Cr2Ga (space group #139)
functional: r²SCAN
density: 7.09 g/cm³
energy above competing phases: 14 meV/atom
cohesive energy: 3.35 eV/atom
states at Fermi level: 0.23 per eV per atom